Computed values

With DFT-r2SCAN, we obtain for Mg2CoNiIr2 [Ama2] a cell volume of 347.5 Å³ and a number of formula units Z of 4.
Calculations on Ti₄S₄Se₃Te [P3m1] with PBE+D3(BJ) yield a cell volume of 240.5 Å³ and a number of formula units Z of 1.
Calculations on δ-Ni₂Al₃ [P-3m1] with DFT-PBEsol yield a cell volume of 67.49 Å³ and a number of atoms in the cell of 5.
Calculations on Zn₂La₂CuAgP₄ [Cm] with DFT-PBEsol yield a cell volume (Z = 2) of 388.2 Å³.
With DFT-r2SCAN, we obtain for GdTa₇O₁₉ [P-6c2] a cell volume of 667.4 Å³ and a number of atoms in the cell of 54.
With DFT-r2SCAN, we obtain for Ti₄C₂N [Cmmm] a cell volume of 157.2 Å³ and a number of atoms in the cell of 14.
Calculations on SrCaSn2O6 [Imm2] with DFT (LDA) yield a cell volume of 251.7 Å³, a number of formula units Z of 2 and a volume per atom of 12.58 Å³.
With r2SCANh, we obtain for Eu₂CoSi₂O₇ [P-42₁m] a cell volume (Z = 2) of 329.8 Å³ and a volume per atom of 13.74 Å³.
With HSE12s, we obtain for HfNb₂Mo₃ [Amm2] a cell volume of 204.6 Å³ and a number of formula units Z of 2.
With r2SCAN+rVV10, we obtain for ζ-V2O5 [C2/m] a cell volume (42 atoms) of 512.0 Å³ and a volume per atom of 12.19 Å³.
With r2SCAN+rVV10, we obtain for U₂C₂Se [P-3m1] a cell volume of 88.80 Å³ and a number of formula units Z of 1.
With MACE-MPA-0 (machine-learned potential), we obtain for YIn3Al4O12 [R3] a cell volume (hexagonal axes) of 663.4 Å³ and a number of atoms in the cell of 60.
Calculations on Al₄Ru₅ [I4/mmm] with DFT-PBEsol yield a cell volume of 255.9 Å³ and a number of atoms in the cell of 18.
With DFT-PBEsol, we obtain for KLa₂FeO₆ [R-3] a cell volume (hexagonal axes) of 418.0 Å³, a number of atoms in the cell of 30 and a volume per atom of 13.93 Å³.
With PBE+D3, we obtain for C14 Laves phase NbFe₂ a cell volume (Z = 4) of 150.2 Å³ and a volume per atom of 12.52 Å³.
With DFT-r2SCAN, we obtain for Y2Ir3Ge5 [Ibam] a cell volume of 717.6 Å³ and a number of formula units Z of 4.